First-principles data

We ran r2SCAN on IrPt3B2 [C2/m] and found that its conventional cell volume (24 atoms) is 309.8 Å³.
When Ni2PtAl3 [Cmmm] is calculated with r2SCAN, the cell volume V is 152.4 Å³, the number of atoms in the cell is 12 and the volume per atom is 12.70 Å³.
We ran r2SCAN on anti-CdI2-type Ag2O and found that its unit cell volume (Z = 1) is 42.70 Å³.
We ran r2SCAN+rVV10 on K2PbMgI6 [P312] and found that its volume of the unit cell (Z = 1) is 416.3 Å³ and its volume per atom is 41.63 Å³.
When Cd2Be2SSe3 [P3m1] is calculated with PBEsol, the volume of the conventional unit cell is 171.8 Å³ and the number of formula units Z is 1.
We ran MACE-MPA-0 (machine-learned potential) on CoSb3 skutterudite and found that its volume of the conventional unit cell (Z = 8) is 760.2 Å³ and its volume per atom is 23.76 Å³.
When Mg4HfSiO8 [F-43m] is calculated with PBEsol, the cell volume (Z = 4) is 588.2 Å³ and the volume per atom is 10.50 Å³.
We ran PBEsol on SrPbGe2O6 [Fm-3m] and found that its unit-cell volume (40 atoms) is 449.1 Å³.